Calculated properties

- Mo2CSi in P63/mmc: DFT-PBEsol unit-cell volume 100.7 Å³, number of formula units Z 2